DFT results

V4ZrS10 in P-3m1, -1% biaxial strain in the (0001) plane by PBEsol+DMFT -> electronic specific heat coefficient 60.54 mJ/(mol K²)
HfTaVO6 in P42nm by r²SCAN+U -> vibrational entropy at 50 K 10.8 J/(mol K), vibrational entropy at 100 K 41.4 J/(mol K), vibrational entropy at 200 K 110.7 J/(mol K), vibrational entropy at 298 K 171.9 J/(mol K), vibrational entropy at 600 K 306.0 J/(mol K), vibrational entropy at 1000 K 414.9 J/(mol K)
ScCu2Ga3 in Immm by DFT-r2SCAN -> formation energy relative to the convex hull 62 meV/atom, cohesion energy 3.73 eV atom⁻¹, electronic density of states at the Fermi level N(EF) 0.32 per eV per atom, bare electronic specific heat coefficient γ 4.56 mJ/(mol K²), crystallographic density Dx 6.76 g cm⁻³
Ca2MgAu3Ge4 in P-4m2 by DFT-r2SCAN -> formation energy relative to the convex hull 96 meV/atom, cohesion energy 3.67 eV atom⁻¹, electronic density of states at the Fermi level N(EF) 0.31 per eV per atom, bare electronic specific heat coefficient γ 7.3 mJ/(mol K²), crystallographic density Dx 7.96 g cm⁻³, formation energy E_f calculated with spin–orbit coupling (SOC) -0.518 eV atom⁻¹
LiNbCoAl in P42/mmc by PBEsol+DMFT -> electronic specific heat coefficient 10.660 mJ/(mol K²)
Ag3Sc2GeSe6 in C2/m by DFT-r2SCAN -> formation energy relative to the convex hull 79 meV/atom, cohesion energy 3.85 eV atom⁻¹, electronic density of states at the Fermi level N(EF) 0.21 per eV per atom, bare electronic specific heat coefficient γ 6.0 mJ/(mol K²), crystallographic density Dx 6.12 g cm⁻³
Mo3Cr3B4 in Amm2 by DFT-r2SCAN -> formation energy relative to the convex hull 32 meV/atom, cohesion energy 5.59 eV atom⁻¹, electronic density of states at the Fermi level N(EF) 0.50 per eV per atom, bare electronic specific heat coefficient γ 11.7 mJ/(mol K²), crystallographic density Dx 7.90 g cm⁻³
Sn4SbAsTe2 in P2/m by r²SCAN+rVV10 -> formation energy relative to the convex hull 45 meV/atom, cohesion energy 3.22 eV atom⁻¹, electronic density of states at the Fermi level N(EF) 0.56 per eV per atom, bare electronic specific heat coefficient γ 10.56 mJ/(mol K²), crystallographic density Dx 6.77 g cm⁻³, formation energy E_f calculated with spin–orbit coupling (SOC) -0.119 eV atom⁻¹
Co2Ni8Zn in C2/m by DFT-r2SCAN -> formation energy relative to the convex hull 19 meV/atom, cohesion energy 4.41 eV atom⁻¹, electronic density of states at the Fermi level N(EF) 0.82 per eV per atom, bare electronic specific heat coefficient γ 21.3 mJ/(mol K²), crystallographic density Dx 9.18 g cm⁻³
K3ScP2 in Ibam by r²SCAN+rVV10 -> vibrational entropy at 50 K 30.0 J/(mol K), vibrational entropy at 100 K 83.4 J/(mol K), vibrational entropy at 200 K 164.4 J/(mol K), vibrational entropy at 298 K 219.6 J/(mol K), vibrational entropy at 600 K 320.4 J/(mol K), vibrational entropy at 1000 K 396.6 J/(mol K)
amorphous AsSeS (atomic ratio As:Se:S = 27:43:30) by r²SCAN+rVV10 (remark: a learned potential made the glass) -> vibrational entropy at 300 K 4.69 k_B per atom, zero-point energy 31.0 meV/atom
amorphous Si81B19 oxynitride with 50% N by r²SCAN+rVV10 (remark: a learned potential made the glass; the cells have voids) -> vibrational entropy at 300 K 1.37 k_B per atom, zero-point energy 113 meV/atom
Ca2MgRh2Sn3 in Cm by DFT-r2SCAN -> formation energy relative to the convex hull 38 meV/atom, cohesion energy 3.99 eV atom⁻¹, electronic density of states at the Fermi level N(EF) 0.42 per eV per atom, bare electronic specific heat coefficient γ 7.92 mJ/(mol K²), crystallographic density Dx 6.25 g cm⁻³, formation energy E_f calculated with spin–orbit coupling (SOC) -0.669 eV atom⁻¹
HfZr3Co4Pd4In4 in P-43m, on the lattice of HfZr3Co4Ni4In4 by PBEsol+DMFT -> electronic specific heat coefficient 68.18 mJ/(mol K²)
HfPd6Cu in P4/mmm by DFT-r2SCAN -> formation energy relative to the convex hull 26 meV/atom, cohesion energy 4.84 eV atom⁻¹, electronic density of states at the Fermi level N(EF) 0.67 per eV per atom, bare electronic specific heat coefficient γ 12.64 mJ/(mol K²), crystallographic density Dx 12.15 g cm⁻³, formation energy E_f calculated with spin–orbit coupling (SOC) -0.484 eV atom⁻¹
Ba2Zn4In3Ge in P-4m2 by DFT-r2SCAN -> formation energy relative to the convex hull 79 meV/atom, cohesion energy 2.47 eV atom⁻¹, electronic density of states at the Fermi level N(EF) 0.44 per eV per atom, bare electronic specific heat coefficient γ 10.4 mJ/(mol K²), crystallographic density Dx 6.41 g cm⁻³
Ca3Ni2 in R-3 by DFT-r2SCAN -> formation energy relative to the convex hull 83 meV/atom, cohesion energy 3.13 eV atom⁻¹, electronic density of states at the Fermi level N(EF) 0.47 per eV per atom, bare electronic specific heat coefficient γ 5.55 mJ/(mol K²), crystallographic density Dx 3.21 g cm⁻³
CaSc4O6 in Cmcm by DFT-r2SCAN -> formation energy relative to the convex hull 50 meV/atom, cohesion energy 6.67 eV atom⁻¹, electronic density of states at the Fermi level N(EF) 0.32 per eV per atom, bare electronic specific heat coefficient γ 8.2 mJ/(mol K²), crystallographic density Dx 4.11 g cm⁻³
SrIn2Se2 in R-3m by r²SCAN+rVV10, harmonic -> edge wavenumber ratio ν_high/ν_low for the first gap in the r2SCAN lattice vibration spectrum (1 in the absence of a gap) 1, zero-point energy (ZPE) calculated with r2SCAN 17.7 meV/atom, phonon entropy at 298 K calculated with r2SCAN 233.0 J/(mol K)
Zr6CuAg in I4/mmm by DFT-r2SCAN -> formation energy relative to the convex hull 40 meV/atom, cohesion energy 5.16 eV atom⁻¹, electronic density of states at the Fermi level N(EF) 0.61 per eV per atom, bare electronic specific heat coefficient γ 11.60 mJ/(mol K²), crystallographic density Dx 7.11 g cm⁻³
LaMnHfO5 in P31m by PET-OMat, harmonic, on a structure that the potential relaxed and DFT didn't -> edge ratio ν_high/ν_low of the lowest-lying vibrational band gap predicted by an ML potential (1 for a gapless spectrum) 1.03, MLIP zero-point energy E_ZPE 59.5 meV/atom, MLIP vibrational entropy S_vib at 298 K 171.2 J/(mol K)
Li4Th3Sn4 in Immm by DFT-r2SCAN -> formation energy relative to the convex hull 0.0 meV/atom, cohesion energy 3.97 eV atom⁻¹, electronic density of states at the Fermi level N(EF) 0.37 per eV per atom, bare electronic specific heat coefficient γ 9.7 mJ/(mol K²), crystallographic density Dx 7.63 g cm⁻³, formation energy E_f calculated with spin–orbit coupling (SOC) -0.596 eV atom⁻¹
Pb4Zr3TiO12 in P1 by DFT-r2SCAN -> molar heat capacity at constant volume at 50 K 110 J/(mol K), molar heat capacity at constant volume at 100 K 218 J/(mol K), molar heat capacity at constant volume at 200 K 352 J/(mol K), molar heat capacity at constant volume at 298 K 414 J/(mol K), molar heat capacity at constant volume at 600 K 474 J/(mol K), molar heat capacity at constant volume at 1000 K 490 J/(mol K)
CaLa3Pt2 in Pmc21 by DFT-r2SCAN -> formation energy relative to the convex hull 27 meV/atom, cohesion energy 5.08 eV atom⁻¹, electronic density of states at the Fermi level N(EF) 0.87 per eV per atom, bare electronic specific heat coefficient γ 12.24 mJ/(mol K²), crystallographic density Dx 8.20 g cm⁻³, formation energy E_f calculated with spin–orbit coupling (SOC) -0.860 eV atom⁻¹